Calculated properties

Task: estimate the hybrid DFT (HSE06) result for Be1 C2 Ca1 O6 (C2, #5).
Answer: unit cell volume (Z = 2) 276.2 Å³

Q: What does SevenNet-0 (machine-learned potential) give for TaAl12 (Im-3)?
A: The unit cell volume is 439.1 Å³ and the number of atoms in the cell is 26.

Task: estimate the DFT (r2SCAN) result for Cs2 Ni1 O3 (C2/c, #15).
Answer: unit cell volume (24 atoms) 592.6 Å³

Q: What does DFT (r2SCAN) give for O3 Pb1 Zr1 (P4mm, #99)?
A: The unit cell volume is 73.22 Å³ and the number of atoms in the cell is 5.